MgCd2ZnTe4 (space group I-4), Zn vacancy, in the growth that favours it most by r²SCAN+rVV10 with HSE06 band edges (remark: further charges may be stable) -> formation energy (EF = Eg/2) 1.08 eV
NaBa4Sb3O12 (space group Im-3m), Mg on Na's site, in the growth that favours it most by r²SCAN with HSE06 band edges (remark: further charges may be stable) -> formation energy (EF = Eg/2) -0.88 eV
AgCd2AlTe4 (space group I-42m), Cr on Al's site, in the growth that favours it most by r²SCAN+rVV10 with HSE06 band edges -> formation energy (EF = Eg/2) 1.18 eV
Ba3Ir(CN)3 (space group P63/m), carbon-site vacancy (V_C), under the most favorable growth conditions for the defect by r²SCAN with HSE06 band edges -> formation energy (EF = Eg/2) 1.03 eV
C3H3InO6 (space group P63), fluorine on the oxygen site (F_O), Wyckoff 6c, x = 0.02, y = 0.58, z = 0.76, at equilibrium with the competing phases the host would decompose into by r²SCAN+rVV10 with HSE06 band edges -> formation energy (EF = Eg/2) 2.32 eV
ZnInGeAs3 (space group Cm), Co on Zn's site, in the growth that favours it most by r²SCAN+rVV10 with HSE06 band edges -> formation energy (EF = Eg/2) 1.05 eV
Zn4SeS3 (space group R3m), F on Se's site, in the growth that favours it most by r²SCAN with HSE06 band edges (remark: further charges may be stable) -> formation energy (EF = Eg/2) 0.82 eV
Ba3SrO4 (space group Cmmm), lithium on the strontium site (Li_Sr), under the most favorable growth conditions for the defect by r²SCAN with HSE06 band edges (remark: further charges may be stable) -> formation energy (EF = Eg/2) 0.49 eV
wurtzite AlN (space group P63mc), hydrogen on the nitrogen site (H_N), under the most favorable growth conditions for the defect by r²SCAN with HSE06 band edges -> formation energy (EF = Eg/2) 2.80 eV
K3AlP2 (space group P-1), magnesium on the aluminum site (Mg_Al), 2i site, fractional coordinates 0.35, 0.22, 0.57, growth regime where this defect forms most readily by r²SCAN+rVV10 with HSE06 band edges (remark: further charges may be stable) -> formation energy (EF = Eg/2) 0.39 eV
Ba3SrSb2O9 (space group P-1), interstitial hydrogen (H_i), under the most favorable growth conditions for the defect by r²SCAN with HSE06 band edges -> formation energy (EF = Eg/2) 0.38 eV
Mg2HgCdSe4 (space group I-42m), In on Cd's site, in the growth that favours it most by r²SCAN+rVV10 with HSE06 band edges -> formation energy (EF = Eg/2) -0.26 eV
Rb2AgAs3Se6 (space group P21/c), arsenic-site vacancy (V_As), 4e site, x = 0.39, y = 0.16, z = 0.51, in the growth limit that most favours the defect by r²SCAN+rVV10 with HSE06 band edges (remark: further charges may be stable) -> formation energy (EF = Eg/2) 0.83 eV
chalcopyrite InGaP2 (space group I-42d), O on P's site, in the growth that favours it most by r²SCAN with HSE06 band edges (remark: further charges may be stable) -> formation energy (EF = Eg/2) 1.88 eV
Y2WO6 (space group P212121), oxygen self-interstitial (O_i), under the most favorable growth conditions for the defect by r²SCAN with HSE06 band edges -> formation energy (EF = Eg/2) 2.26 eV
In3GaO6 (space group Ia-3), oxygen-site vacancy (V_O), under the most favorable growth conditions for the defect by r²SCAN with HSE06 band edges (remark: further charges may be stable) -> formation energy (EF = Eg/2) -1.20 eV
3R-MoTe2, tungsten on the molybdenum site (W_Mo), under the most favorable growth conditions for the defect by r²SCAN+rVV10 with HSE06 band edges (remark: further charges may be stable) -> formation energy (EF = Eg/2) 0.10 eV
Cu2MgSnS4 (space group I-42m), aluminum on the magnesium site (Al_Mg), under the most favorable growth conditions for the defect by r²SCAN with HSE06 band edges (remark: further charges may be stable) -> formation energy (EF = Eg/2) 0.42 eV
AgAlGe2O6 (space group C2/c), germanium self-interstitial (Ge_i), at the chemical potentials of the host's decomposition phases by r²SCAN with HSE06 band edges (remark: further charges may be stable) -> formation energy (EF = Eg/2) 6.18 eV
K2AgSb3O9 (space group Pn-3), antisite antimony on the silver sublattice (Sb_Ag), under the most favorable growth conditions for the defect by r²SCAN with HSE06 band edges (remark: further charges may be stable) -> formation energy (EF = Eg/2) 1.81 eV
Ba2CaAl2P4 (space group C2/m), antisite aluminum on the calcium sublattice (Al_Ca), under the most favorable growth conditions for the defect by r²SCAN+rVV10 with HSE06 band edges -> formation energy (EF = Eg/2) 0.76 eV
BaGa2Se4 (space group Cccm), erbium on the barium site (Er_Ba), under the most favorable growth conditions for the defect by r²SCAN+rVV10 with HSE06 band edges -> formation energy (EF = Eg/2) 0.81 eV
K2ZrSi3O9 (space group P63/m), interstitial H, in the growth that favours it most by r²SCAN with HSE06 band edges -> formation energy (EF = Eg/2) 1.23 eV
ZnBe3Te4 (space group P-43m), interstitial hydrogen (H_i), under the most favorable growth conditions for the defect by r²SCAN with HSE06 band edges -> formation energy (EF = Eg/2) 1.62 eV